DFT results

tetragonal La2Sb4O8BrCl in I4/mmm by MACE-MPA-0 (machine-learned potential) => cell volume V 553.0 Å³, number of formula units Z 2, volume per atom 17.28 Å³